{"compound": "Sc₁₀Si₃Sb₃", "space_group": "P6̄2m", "method": "DFT (r2SCAN)", "EFG tensor eigenvalue Vzz for Si [×10²¹ V/m²]": 2.84, "EFG asymmetry (Si)": 0.31, "EFG tensor eigenvalue Vzz for Sb [×10²¹ V/m²]": 11.1, "EFG asymmetry (Sb)": 0.10, "unsigned quadrupole coupling constant (QCC) of Sb [MHz]": 146, "Sb NQR frequency ν_NQR (highest line) [MHz]": 43.7}
{"compound": "Ti2Zn3", "space_group": "I4/mmm", "method": "DFT (r2SCAN)", "shear modulus G [GPa]": 68.5, "Young's modulus [GPa]": 171, "Poisson's ratio ν": 0.25, "ρ [g/cm^3]": 6.45, "bulk modulus [GPa]": 113, "AU": 0.87}
{"compound": "LiFeGe₂O₆", "space_group": "C2/c", "method": "r²SCAN+U", "√⟨u_a²⟩ of Li at 298 K [Å]": 0.153, "b-axis RMS displacement of Li at 298 K [Å]": 0.133, "Li c-axis RMS displacement at 298 K [Å]": 0.121, "√⟨u_a²⟩ of Fe at 298 K [Å]": 0.072, "b-axis RMS displacement of Fe at 298 K [Å]": 0.072, "Fe c-axis RMS displacement at 298 K [Å]": 0.071}
{"compound": "TaI₂Cl₂", "space_group": "Immm", "system": "O(Cl)", "method": "r²SCAN+rVV10 with HSE06 band edges", "ZPL (h⁺ capture at q = -1) [eV]": 1.17, "lattice relaxation energy for hole capture by the -1 charge state [eV]": 0.39, "mean phonon energy of the q → q + 1 hole-capture transition with q = -1 [meV]": 23, "HR factor S, lower limit (h⁺ capture, charge state -1)": 16.9, "classical barrier for nonradiative hole capture in charge state -1 [eV]": 0.40, "photoluminescence peak energy for radiative recombination of a valence-band hole with the defect in charge state -1 [eV]": 0.79}
{"compound": "Nb₄Co₅Sb₅", "space_group": "I4̄", "method": "r²SCAN shifted to the HSE06 gap", "calculated absorption onset relative to the band gap [eV]": 0.37, "E_onset (direct absorption, α = 10/μm) [eV]": 2.06, "α_direct at λ = 589 nm [per μm]": 12, "ideal solar cell efficiency for a 0.5 μm thick absorber with direct absorption only [%]": 19.7}
{"compound": "AgZn₂AlS₄", "space_group": "I4̄2m", "method": "DFT (r2SCAN)", "1D RMS atomic displacement (Al, 0 K) [pm]": 5.1, "1D RMS atomic displacement (Al, 300 K) [pm]": 9.2, "1D RMS atomic displacement (S, 0 K) [pm]": 5.0, "1D RMS atomic displacement (S, 300 K) [pm]": 9.7, "1D RMS atomic displacement (Zn, 0 K) [pm]": 4.9, "1D RMS atomic displacement (Zn, 300 K) [pm]": 10.9}
{"compound": "Cs₂Li₂SiO₄", "space_group": "P1̄", "method": "DFT (r2SCAN)", "electron effective mass me* at 20° to [110] [m₀]": 0.40, "electron effective mass me* at 15° to [011] [m₀]": 0.67, "electron effective mass me* at 18° to [11̄0] [m₀]": 0.69}
{"compound": "LaZn₃As₃", "space_group": "Pnma", "system": "300 K", "method": "DFT (r2SCAN)", "Λ_median of heat-carrying phonons [nm]": 30, "median group velocity vg of the heat carriers [km/s]": 2.1, "τ_median of heat-conducting phonons [ps]": 12}
{"compound": "Pt₂SbS₆", "space_group": "C2/m", "method": "r²SCAN+rVV10", "Pt 5d electron count per atom (filled states)": 8.2, "platinum 5d band centre (filled states only, Fermi level at zero) [eV]": -5.19, "Sb 5s electron count per atom (filled states)": 1.7, "antimony 5s band centre (filled states only, Fermi level at zero) [eV]": -9.78, "Sb 5p electron count per atom (filled states)": 2.4, "S 3p electron count per atom (filled states)": 4.4}
{"compound": "Ba₈V₇O₂₂", "space_group": "C2/m", "method": "r²SCAN+U", "remark": "without LO-TO splitting", "maximum zone-center phonon frequency (no LO-TO splitting) [cm-1]": 917}
{"compound": "Sc₆Ir₂Ga", "space_group": "Immm", "method": "DFT (r2SCAN)", "product of resistivity and electron mean free path along the least favourable axis [×10⁻¹⁶ Ω m²]": 46.5}
{"compound": "LuYO₃", "space_group": "P6₃/mmc", "method": "hybrid DFT (HSE06)", "calculated minimum vertical gap between the valence and conduction bands [eV]": 4.81}